Calculated properties

formula	method	result
film of fcc Au(100) on monoclinic Co2Al9(001)	r²SCAN+rVV10	interface separation energy 3.11 J/m2; shortest nearest-neighbor distance across the interface 2.48 Å; Φ(Au) − Φ(Co2Al9) 0.99 eV
P-4m2 Si3Ge(112) [diamond structure (110)] on I-42d CuGaSe2(110)	r²SCAN+rVV10	interface separation energy 1.90 J/m2; shortest nearest-neighbor distance across the interface 2.25 Å; interface dipole 0.186 eV